Task: estimate the r²SCAN result for amorphous Zr0.9La0.1O1.95 on GaN (remark: a learned potential made the glass).
Answer: insulator density 5.356 g/cm³ and high-frequency dielectric constant of the insulator 4.471